DFT results

Mg2BiO4 (Fd-3m) | DFT-r2SCAN | isochoric heat capacity (50 K): 18.9 J/(mol K) | isochoric heat capacity (100 K): 51.1 J/(mol K) | isochoric heat capacity (200 K): 111.3 J/(mol K) | isochoric heat capacity (298 K): 139.3 J/(mol K) | isochoric heat capacity (600 K): 164.5 J/(mol K) | isochoric heat capacity (1000 K): 170.8 J/(mol K)
Zn5Pd4La2 (Fmmm) | r²SCAN, harmonic | ratio of the lowest phonon gap's upper edge to its lower (1 if there is no gap) by r2SCAN: 1 | zero-point energy by r2SCAN: 22.8 meV per atom | vibrational entropy at 298 K by r2SCAN: 449 J/(mol K)